First-principles data

compound & space group & theory & result \\
\hline
Pb$_{5}$Se$_{3}$Te$_{2}$ & C2/m & PBE & cell volume (20 atoms) 640.7 Å³ \\
scandium niobate & C2/c & r2SCAN & cell volume 263.3 Å³; number of atoms in the cell 24 \\